Computed values

Compound; Space group; Case; Functional; Remark; Result
CaPd2Ga3; P6/mmm; -; r2SCAN; -; "lattice parameter a 5.385 Å; c lattice constant 4.222 Å"
Zr3C2; P-3m1; -1.5% biaxial strain in the (11-20) plane; HSE06; without LO-TO splitting; highest optical phonon frequency at Γ 596 cm⁻¹
C17H13NO5; P-1; -; r2SCAN+rVV10; -; energy separation between the two highest valence bands 0.19 eV
Na2CuCl3; I4/mmm; -; HSEsol; doubtful; hole effective mass (harmonic mean over directions) 1.215 mₑ
Rb3Ce2SnS6; C2/m; -; r2SCAN+rVV10; -; "electric field gradient (EFG) V_zz at tin nuclei -0.45 ×10²¹ V/m²; η_Q(Sn) 0.32"
skutterudite Sn3Co2Se3; -; -; r2SCAN; -; "density 7.11 g cm⁻³; energy relative to competing phases -4 meV per atom; cohesion energy 3.70 eV/atom"
rhombohedral Bi2Ge3Te6; No. 160; conduction-band electrons; r2SCAN + SOC; The undoped crystal's own electrons and holes change the coefficient by 10 μV/K or more up to 10²⁰ per cm³ at 300 K, up to 10²⁰ at 600 K and up to 10²¹ at 900 K, and the second set's often at heavier doping and lower temperature too. Those values hang on the overlap, and on giving electrons and holes the same relaxation time. r2SCAN can close a real gap. HSE06 gives these bands no gap; maximum S²σ/τ at 300 K 16 ×10¹⁰ W/(m K² s)
KBaInAs2; C2/m; -; r2SCAN+rVV10; -; "average volume of potassium atoms by Bader partitioning 24.4 Å^3; average volume of barium atoms by Bader partitioning 31.4 Å^3; average volume of indium atoms by Bader partitioning 25.1 Å^3; average volume of arsenic atoms by Bader partitioning 42.7 Å^3"
monoclinic K2MoO9P2; No. 15; -; r2SCAN; -; "average volume of potassium atoms by Bader partitioning 20.3 Å^3; average volume of molybdenum atoms by Bader partitioning 9.0 Å^3; average volume of phosphorus atoms by Bader partitioning 2.8 Å^3; average volume of oxygen atoms by Bader partitioning 17.0 Å^3"
monoclinic Pt2ZrHf2Se10; No. 8; -; r2SCAN+D3(BJ); -; formation enthalpy -1.09 eV/atom
orthorhombic As2SO6; No. 18; Ge on the As site (Ge_As), in the growth limit that most favours this defect; r2SCAN+rVV10 with HSE06 band edges; -; "formation energy (charge +1, Fermi level at VBM) 0.27 eV; formation energy (charge 0, Fermi level at VBM) 2.06 eV; formation energy (charge -1, Fermi level at VBM) 3.86 eV"
monoclinic Y5TeSe4; No. 12; -; r2SCAN+rVV10; -; "plasma frequency 4.37 eV; Fermi velocity v_F (rms) 6.04 ×10⁵ m/s; ρ_0λ product 16.6 ×10⁻¹⁶ Ω m²; ω_p,min 3.75 eV; max. plasma freq. 4.67 eV; product of bulk resistivity and mean free path (ρ_0λ) along the optimal axis 14.9 ×10⁻¹⁶ Ω m²"